DFT results

r2SCAN run on rhombohedral InGa₆P₄As₃ [R3m] finished: mean atomic volume = 22.1 Å³ per atom